| Crystal | Space group | Theory | Result |
|---|---|---|---|
| Al6Cu2OsNi | P3m1 | r²SCAN | volume of the unit cell (Z = 1) 147.2 Å³ |
| Sr2CaMoO6 | Pmmn | r²SCAN | unit cell volume (Z = 2) 284.4 Å³ |
| Zr2PbC | P63/mmc | r²SCAN | conventional cell volume (Z = 2) 149.4 Å³ |
| wurtzite GaAs | P63mc | PET-OMAD-S (machine-learned potential) | unit cell volume (Z = 2) 90.87 Å³ |
| Cr2FeCoO6 | R3 | r²SCAN | unit cell volume (hexagonal axes) 285.9 Å³; number of formula units Z 3 |
| cubic perovskite caesium cadmium fluoride | Pm-3m | PBE | unit cell volume (Z = 1) 94.90 Å³ |
| YLaK2Te4 | P2/m | vdW-DF-cx | conventional cell volume (Z = 1) 291.9 Å³; volume per atom 36.49 Å³ |
| P3O5F3 | P1 | r2SCAN+D4 | conventional cell volume 146.2 Å³; number of atoms in the cell 11 |
| AlGaHf | I41/amd | r²SCAN | conventional cell volume 411.8 Å³; number of formula units Z 8; volume per atom 17.16 Å³ |
| AlGaO3 | P21 | PBEsol | cell volume V 138.8 Å³; number of atoms in the cell 10; volume per atom 13.88 Å³ |
| D03 GaFe3 | Fm-3m | BLYP | unit-cell volume (16 atoms) 200.6 Å³ |
| Ni5Zn | P6/mmm | PBEsol | volume of the unit cell (6 atoms) 71.05 Å³; volume per atom 11.84 Å³ |